Calculated properties

- Sr3Hf2O7 (Ccce), electrons: r2SCAN+SOC maximum power factor per unit relaxation time (PF/τ) for Seebeck magnitudes ≥ 100 μV/K at 300 K 11 ×10¹⁰ W/(m K² s)
- BiMgO₃ (R3), hole carriers: HSE06+SOC maximum power factor divided by relaxation time at 300 K 13 ×10¹⁰ W/(m K² s), maximum power factor divided by relaxation time at 600 K 22 ×10¹⁰ W/(m K² s), maximum power factor divided by relaxation time at 900 K 25 ×10¹⁰ W/(m K² s)
- ZrSe₃ (P2₁/m), hole carriers: r2SCAN+SOC (remark: The undoped crystal's own electrons and holes change the coefficient by 10 μV/K or more up to 10¹⁸ per cm³ at 600 K and up to 10¹⁹ at 900 K, and the second set's often at heavier doping and lower temperature too. Those values, of which some even have their sign reversed, hang on the gap, and on giving electrons and holes the same relaxation time. r2SCAN usually makes a gap too narrow. HSE06 gives these bands a gap of 0.93 eV) maximum power factor divided by relaxation time at 300 K 8.5 ×10¹⁰ W/(m K² s), maximum power factor divided by relaxation time at 600 K 18 ×10¹⁰ W/(m K² s), maximum power factor divided by relaxation time at 900 K 29 ×10¹⁰ W/(m K² s)
- Ba3SbBO3 (P63/mmc), holes: r2SCAN+SOC maximum power factor divided by relaxation time at 300 K 22 ×10¹⁰ W/(m K² s), maximum power factor divided by relaxation time at 600 K 29 ×10¹⁰ W/(m K² s), maximum power factor divided by relaxation time at 900 K 29 ×10¹⁰ W/(m K² s)
- Ba₂MgS₃ (Pnma), hole carriers: HSE06+SOC maximum power factor divided by relaxation time at 300 K 5.4 ×10¹⁰ W/(m K² s), maximum power factor divided by relaxation time at 600 K 12 ×10¹⁰ W/(m K² s), maximum power factor divided by relaxation time at 900 K 17 ×10¹⁰ W/(m K² s)
- SrRh₂Ga₂ (Fddd), hole carriers: r2SCAN+SOC (remark: The undoped crystal's own electrons and holes change the coefficient by 10 μV/K or more up to 10¹⁹ per cm³ at 300 K, up to 10²⁰ at 600 K and up to 10²¹ at 900 K, and the second set's often at heavier doping and lower temperature too. Those values, of which some even have their sign reversed, hang on the gap, and on giving electrons and holes the same relaxation time. HSE06 gives these bands a gap of 0.05 eV) maximum power factor divided by relaxation time at 300 K 40 ×10¹⁰ W/(m K² s), maximum power factor divided by relaxation time at 600 K 86 ×10¹⁰ W/(m K² s), maximum power factor divided by relaxation time at 900 K 87 ×10¹⁰ W/(m K² s)
- witherite (BaCO₃), electron transport: HSE06+SOC maximum power factor divided by relaxation time at 600 K 11 ×10¹⁰ W/(m K² s), maximum power factor divided by relaxation time at 900 K 19 ×10¹⁰ W/(m K² s)
- Ag₂MgSnTe₄ (I4̄2m), electron transport: r2SCAN+SOC (remark: The undoped crystal's own electrons and holes change the coefficient by 10 μV/K or more up to 10¹⁸ per cm³ at 600 K and up to 10¹⁹ at 900 K, and the second set's often at heavier doping and lower temperature too. Those values hang on the gap, and on giving electrons and holes the same relaxation time. r2SCAN usually makes a gap too narrow. HSE06 gives these bands a gap of 0.64 eV) maximum power factor per unit relaxation time (PF/τ) for Seebeck magnitudes ≥ 100 μV/K at 300 K 3.7 ×10¹⁰ W/(m K² s)
- BiO₂ (C2/c), electron transport: HSE06+SOC maximum power factor divided by relaxation time at 300 K 7.9 ×10¹⁰ W/(m K² s), maximum power factor divided by relaxation time at 600 K 19 ×10¹⁰ W/(m K² s), maximum power factor divided by relaxation time at 900 K 30 ×10¹⁰ W/(m K² s)
- ScGaS₃ (Pnma), electron transport: HSE06+SOC maximum power factor per unit relaxation time (PF/τ) for Seebeck magnitudes ≥ 100 μV/K at 300 K 14 ×10¹⁰ W/(m K² s)
- BiSe₂ (C2/m), electron transport: r2SCAN+SOC (remark: The undoped crystal's own electrons and holes change the coefficient by 10 μV/K or more up to 10¹⁹ per cm³ at 600 K and up to 10¹⁹ at 900 K, and the second set's often at heavier doping and lower temperature too. Those values hang on the gap, and on giving electrons and holes the same relaxation time. r2SCAN usually makes a gap too narrow. HSE06 gives these bands a gap of 0.45 eV) maximum power factor per unit relaxation time (PF/τ) for Seebeck magnitudes ≥ 100 μV/K at 300 K 2.7 ×10¹⁰ W/(m K² s), maximum power factor per unit relaxation time (PF/τ) for Seebeck magnitudes ≥ 100 μV/K at 600 K 9.3 ×10¹⁰ W/(m K² s)
- CdInAsS (R3m), hole carriers: r2SCAN+SOC (remark: The undoped crystal's own electrons and holes change the coefficient by 10 μV/K or more up to 10¹⁸ per cm³ at 600 K and up to 10¹⁹ at 900 K, and the second set's often at heavier doping and lower temperature too. Those values, of which some even have their sign reversed, hang on the gap, and on giving electrons and holes the same relaxation time. r2SCAN usually makes a gap too narrow. HSE06 gives these bands a gap of 0.80 eV) maximum power factor per unit relaxation time (PF/τ) for Seebeck magnitudes ≥ 100 μV/K at 300 K 3.9 ×10¹⁰ W/(m K² s), maximum power factor per unit relaxation time (PF/τ) for Seebeck magnitudes ≥ 100 μV/K at 600 K 17 ×10¹⁰ W/(m K² s)
- Mg₄ZrN₄ (P1̄), electron transport: r2SCAN+SOC maximum power factor divided by relaxation time at 300 K 2.7 ×10¹⁰ W/(m K² s), maximum power factor divided by relaxation time at 600 K 7.3 ×10¹⁰ W/(m K² s), maximum power factor divided by relaxation time at 900 K 13 ×10¹⁰ W/(m K² s)
- ordered Ba₀.₅Sr₀.₅CuSeF (P4mm), electron transport: r2SCAN+SOC maximum power factor divided by relaxation time at 300 K 5.5 ×10¹⁰ W/(m K² s), maximum power factor divided by relaxation time at 600 K 16 ×10¹⁰ W/(m K² s), maximum power factor divided by relaxation time at 900 K 27 ×10¹⁰ W/(m K² s)
- Sr₃La₄O₉ (Cc), hole carriers: HSE06+SOC maximum power factor divided by relaxation time at 300 K 9.0 ×10¹⁰ W/(m K² s), maximum power factor divided by relaxation time at 600 K 11 ×10¹⁰ W/(m K² s), maximum power factor divided by relaxation time at 900 K 13 ×10¹⁰ W/(m K² s)
- Zn₃Se₂S (Cc), hole carriers: HSE06+SOC maximum power factor per unit relaxation time (PF/τ) for Seebeck magnitudes ≥ 100 μV/K at 300 K 7.5 ×10¹⁰ W/(m K² s), maximum power factor per unit relaxation time (PF/τ) for Seebeck magnitudes ≥ 100 μV/K at 600 K 29 ×10¹⁰ W/(m K² s)
- ZrS₂ (R3̄m), electron transport: r2SCAN+SOC (remark: The undoped crystal's own electrons and holes change the coefficient by 10 μV/K or more up to 10¹⁸ per cm³ at 900 K, and the second set's often at heavier doping and lower temperature too. Those values hang on the gap, and on giving electrons and holes the same relaxation time. r2SCAN usually makes a gap too narrow. HSE06 gives these bands a gap of 1.58 eV) maximum power factor divided by relaxation time at 300 K 14 ×10¹⁰ W/(m K² s), maximum power factor divided by relaxation time at 600 K 39 ×10¹⁰ W/(m K² s), maximum power factor divided by relaxation time at 900 K 72 ×10¹⁰ W/(m K² s)
- Pb₃SnTe₄ (Pm3̄m), electron transport: r2SCAN+SOC (remark: The undoped crystal's own electrons and holes change the coefficient by 10 μV/K or more up to 10¹⁹ per cm³ at 300 K, up to 10¹⁹ at 600 K and up to 10²⁰ at 900 K, and the second set's often at heavier doping and lower temperature too. Those values hang on the overlap, and on giving electrons and holes the same relaxation time. r2SCAN can close a real gap. HSE06 gives these bands no gap) maximum power factor per unit relaxation time (PF/τ) for Seebeck magnitudes ≥ 100 μV/K at 600 K 16 ×10¹⁰ W/(m K² s), maximum power factor per unit relaxation time (PF/τ) for Seebeck magnitudes ≥ 100 μV/K at 900 K 47 ×10¹⁰ W/(m K² s)
- ordered BaHf₀.₅Zr₀.₅S₃ (Fm3̄m), electron transport: r2SCAN+SOC (remark: The undoped crystal's own electrons and holes change the coefficient by 10 μV/K or more up to 10¹⁸ per cm³ at 900 K, and the second set's often at heavier doping and lower temperature too. Those values hang on the gap, and on giving electrons and holes the same relaxation time. r2SCAN usually makes a gap too narrow. HSE06 gives these bands a gap of 1.25 eV) maximum power factor per unit relaxation time (PF/τ) for Seebeck magnitudes ≥ 100 μV/K at 300 K 14 ×10¹⁰ W/(m K² s)
- BiInSe3 (R3m), electrons: HSE06+SOC maximum power factor per unit relaxation time (PF/τ) for Seebeck magnitudes ≥ 100 μV/K at 300 K 1.9 ×10¹⁰ W/(m K² s), maximum power factor per unit relaxation time (PF/τ) for Seebeck magnitudes ≥ 100 μV/K at 600 K 7.6 ×10¹⁰ W/(m K² s)
- Sr3SiO5 (I4/mcm), electrons: HSE06+SOC maximum power factor divided by relaxation time at 300 K 7.5 ×10¹⁰ W/(m K² s), maximum power factor divided by relaxation time at 600 K 23 ×10¹⁰ W/(m K² s), maximum power factor divided by relaxation time at 900 K 37 ×10¹⁰ W/(m K² s)
- ZnBeGe₂N₄ (I4̄), hole carriers: r2SCAN+SOC maximum power factor divided by relaxation time at 300 K 20 ×10¹⁰ W/(m K² s), maximum power factor divided by relaxation time at 600 K 62 ×10¹⁰ W/(m K² s), maximum power factor divided by relaxation time at 900 K 99 ×10¹⁰ W/(m K² s)
- BaBi₂O₆ (Fddd), electron transport: r2SCAN+SOC maximum power factor divided by relaxation time at 300 K 2.7 ×10¹⁰ W/(m K² s), maximum power factor divided by relaxation time at 600 K 7.3 ×10¹⁰ W/(m K² s), maximum power factor divided by relaxation time at 900 K 13 ×10¹⁰ W/(m K² s)
- Sr4SnTe5 (I4/mmm), electrons: r2SCAN+SOC (remark: The undoped crystal's own electrons and holes change the coefficient by 10 μV/K or more up to 10¹⁸ per cm³ at 900 K, and the second set's often at heavier doping and lower temperature too. Those values hang on the gap, and on giving electrons and holes the same relaxation time. r2SCAN usually makes a gap too narrow. HSE06 gives these bands a gap of 1.07 eV) maximum power factor per unit relaxation time (PF/τ) for Seebeck magnitudes ≥ 100 μV/K at 300 K 6.7 ×10¹⁰ W/(m K² s), maximum power factor per unit relaxation time (PF/τ) for Seebeck magnitudes ≥ 100 μV/K at 600 K 41 ×10¹⁰ W/(m K² s)
- chalcopyrite ZnGeAs₂, electron transport: HSE06+SOC maximum power factor per unit relaxation time (PF/τ) for Seebeck magnitudes ≥ 100 μV/K at 300 K 7.3 ×10¹⁰ W/(m K² s), maximum power factor per unit relaxation time (PF/τ) for Seebeck magnitudes ≥ 100 μV/K at 600 K 39 ×10¹⁰ W/(m K² s)
- LuBiO₃ (C2/c), electron transport: HSE06+SOC maximum power factor per unit relaxation time (PF/τ) for Seebeck magnitudes ≥ 100 μV/K at 300 K 3.6 ×10¹⁰ W/(m K² s), maximum power factor per unit relaxation time (PF/τ) for Seebeck magnitudes ≥ 100 μV/K at 600 K 14 ×10¹⁰ W/(m K² s)
- LiOH·H₂O (C2/m), hole carriers: r2SCAN+SOC maximum power factor divided by relaxation time at 300 K 23 ×10¹⁰ W/(m K² s), maximum power factor divided by relaxation time at 600 K 35 ×10¹⁰ W/(m K² s), maximum power factor divided by relaxation time at 900 K 37 ×10¹⁰ W/(m K² s)
- Sr₂MgBiP (Cmc2₁), hole carriers: r2SCAN+SOC (remark: The undoped crystal's own electrons and holes change the coefficient by 10 μV/K or more up to 10¹⁸ per cm³ at 900 K, and the second set's often at heavier doping and lower temperature too. Those values hang on the gap, and on giving electrons and holes the same relaxation time. r2SCAN usually makes a gap too narrow. HSE06 gives these bands a gap of 0.95 eV) maximum power factor per unit relaxation time (PF/τ) for Seebeck magnitudes ≥ 100 μV/K at 300 K 2.3 ×10¹⁰ W/(m K² s), maximum power factor per unit relaxation time (PF/τ) for Seebeck magnitudes ≥ 100 μV/K at 600 K 10 ×10¹⁰ W/(m K² s)
- SrLa₂O₄ (Cmcm), electron transport: HSE06+SOC maximum power factor divided by relaxation time at 300 K 4.4 ×10¹⁰ W/(m K² s), maximum power factor divided by relaxation time at 600 K 12 ×10¹⁰ W/(m K² s), maximum power factor divided by relaxation time at 900 K 21 ×10¹⁰ W/(m K² s)
- La₂Hf₂O₇ (Cmc2₁), hole carriers: r2SCAN+SOC (remark: The holes are so heavy that they may hop rather than move in bands, which the calculation assumes) maximum power factor divided by relaxation time at 300 K 8.3 ×10¹⁰ W/(m K² s), maximum power factor divided by relaxation time at 600 K 13 ×10¹⁰ W/(m K² s), maximum power factor divided by relaxation time at 900 K 15 ×10¹⁰ W/(m K² s)
- SbF₅ (C2/c), hole carriers: HSE06+SOC (remark: The holes are so heavy that they may hop rather than move in bands, which the calculation assumes) maximum power factor divided by relaxation time at 300 K 8.8 ×10¹⁰ W/(m K² s), maximum power factor divided by relaxation time at 600 K 8.5 ×10¹⁰ W/(m K² s), maximum power factor divided by relaxation time at 900 K 7.4 ×10¹⁰ W/(m K² s)
- Li(H2SeO3)(HSeO3) (Pc), holes: r2SCAN+SOC maximum power factor divided by relaxation time at 300 K 7.4 ×10¹⁰ W/(m K² s), maximum power factor divided by relaxation time at 600 K 12 ×10¹⁰ W/(m K² s), maximum power factor divided by relaxation time at 900 K 12 ×10¹⁰ W/(m K² s)